Computed values

Q: What does r²SCAN give for Ba3Al2Sn3 (Cmcm, #63)?
A: The (ρλ)_max (worst transport axis) is 144 ×10⁻¹⁶ Ω m².

Q: What does r²SCAN give for LaAg3Zn (I4mm, #107)?
A: The (ρλ)_max (worst transport axis) is 15.0 ×10⁻¹⁶ Ω m².